Computed values

Hf3Pd2Si4 (space group #12); r2SCAN meta-GGA; unit cell volume (18 atoms): 291.6 Å³